r²SCAN+rVV10 run on TaNbSe4S2 (space group No. 6) finished: unit cell volume = 162.5 Å³, number of formula units Z = 1
r²SCAN+rVV10 run on AgCd2AlTe4 (space group No. 121) finished: volume of the conventional unit cell (Z = 2) = 517.9 Å³
DFT (PBEsol) run on CuSe (space group No. 216) finished: unit cell volume (8 atoms) = 157.4 Å³, volume per atom = 19.67 Å³
rVV10 run on V2Se3 (space group No. 12) finished: volume of the conventional unit cell (Z = 4) = 404.1 Å³
optB88-vdW run on Lu2YN3 (space group Immm) finished: unit cell volume (Z = 2) = 165.7 Å³
DFT (PBEsol) run on Ti3CN2 (space group No. 139) finished: cell volume = 113.8 Å³, number of formula units Z = 2
DFT (PBEsol) run on Sc3SiTe2 (space group C2/m) finished: volume of the conventional unit cell (Z = 4) = 550.5 Å³
DFT (PBEsol) run on La3Au3AlGa5 (space group No. 8) finished: unit cell volume (24 atoms) = 516.5 Å³